First-principles data

According to r²SCAN, Sr2P7Br (P2_13, No. 198) has a molar heat capacity at constant volume at 50 K of 75 J/(mol K), a molar heat capacity at constant volume at 100 K of 130 J/(mol K), a molar heat capacity at constant volume at 200 K of 193 J/(mol K), a molar heat capacity at constant volume at 298 K of 219 J/(mol K), a molar heat capacity at constant volume at 600 K of 241 J/(mol K) and a molar heat capacity at constant volume at 1000 K of 246 J/(mol K).

According to r2SCAN+rVV10, MgHgSn2P4 (I-4) has a molar heat capacity at constant volume at 50 K of 56.8 J/(mol K), a molar heat capacity at constant volume at 100 K of 103.2 J/(mol K), a molar heat capacity at constant volume at 200 K of 159.2 J/(mol K), a molar heat capacity at constant volume at 298 K of 178.4 J/(mol K), a molar heat capacity at constant volume at 600 K of 193.6 J/(mol K) and a molar heat capacity at constant volume at 1000 K of 197.6 J/(mol K).